Crystal  Symmetry  Case  Functional  Remark  Result
Ca$_{2}$Sn$_{3}$Zn$_{6}$  P$\bar{6}$2m, hexagonal  -  r2SCAN  -  colour CIELAB (L*) 81; colour CIELAB (a*) -3; colour CIELAB (b*) -6; colour CIELAB (C*) 7
AlW  P4/nmm, tetragonal  -  r2SCAN  -  resistivity from phonons at 300 K (in the basal plane) 10.98 μΩ cm; resistivity from phonons at 300 K (along c) 33.05 μΩ cm; electron-phonon coupling constant λ 0.281; electrons' mean free path at 300 K 10.68 nm
PtSeSr$_{2}$  R$\bar{3}$m, rhombohedral  -  PBEsol  -  volume 29 Å³ per atom
ThAuSi  P-6m2  dilute As solute  r2SCAN  it replaces Si  heat of solution at saturation 0.60 eV; change of volume 1.8 Å³ per solute atom
S$_{2}$Se$_{2}$VZn$_{2}$  C2, monoclinic  superlattice, 1/1 stacking  WC  -  net moment 0.1 μB per atom
monoclinic zirconium oxide  P2$_{1}$/c, monoclinic  nearest-neighbor F$_\text{O}$–Ca$_\text{Zr}$ pair  r2SCAN  -  lowest energy found relative to the nearest pair (charge -1, 4.91 Å apart) 0.56 eV; lowest energy found relative to the nearest pair (charge -1, 5.02 Å apart) 0.56 eV
C6H4HgN4S2  C2/c  -  r2SCAN+rVV10 shifted to the HSE06 gap  -  refractive index at long wavelengths 1.94; electronic permittivity 3.76; refractive index at 589 nm 2.00; birefringence at long wavelengths 0.294; birefringence at 589 nm 0.320; Abbe number 21
Hf3In5  Cmmm  -  r2SCAN  -  calculated band gap with spin-orbit coupling 0.00 eV